Computed values

Ba<sub>4</sub>SiAs<sub>4</sub> (P-43n, no. 218) by r2SCAN+rVV10 → surface energy of the lowest termination of (001) 0.569 J/m²
InHf<sub>3</sub>N<sub>2</sub> (P6<sub>3</sub>/mmc, no. 194), face: (0 0 1) by r2SCAN → surface energy of the lowest termination of (001) 1.02 J/m², work function of the lowest termination of (001) 3.96 eV